Simulation summary

| compound | symmetry | theory | result |
|---|---|---|---|
| Se$_{7}$Sn$_{8}$Te | C2/m | DFT-PBEsol | unit cell volume 857.1 Å³; number of formula units Z 2; volume per atom 26.78 Å³ |
| TiPtGe2 | Pmc21 | PET-OMat-S (machine-learned potential) | unit-cell volume (8 atoms) 136.6 Å³ |
| chalcopyrite CuGaSe$_{2}$ | - | DFT-HSE06 | conventional cell volume (16 atoms) 354.7 Å³; volume per atom 22.17 Å³ |
| Cd$_{2}$Cs$_{2}$KMg$_{2}$RbSb$_{4}$ | Fmm2 | PET-OMAD-S (machine-learned potential) | cell volume V (48 atoms) 1622 Å³ |